Calculated properties

NiTi2 in Fm-3m was studied in TPSS, where its cell volume V (12 atoms) equals 194.1 Å³. Zr4SiN5 in R-3m was studied in optPBE-vdW, where its unit cell volume (hexagonal axes) equals 344.3 Å³ and its number of atoms in the cell equals 30.